Simulation summary

[a model fitted to full electron-phonon transport (PBEsol, on bands fitted to HSE06's, with spin-orbit coupling)] AlTe (space group P6₃/mmc, no. 194): best power factor with holes, as a mean over directions, by a model fitted to full matrix elements = 8.2 μW/(cm K²)